Calculated properties

Crystal, Space group, Functional, Result
NiSbAs, Pmn21, DFT (r2SCAN), conventional cell volume (6 atoms) 111.6 Å³; volume per atom 18.60 Å³
Cu2ZnSiSTe3, Cm, rMS-RPBEl, unit cell volume 389.5 Å³; number of formula units Z 2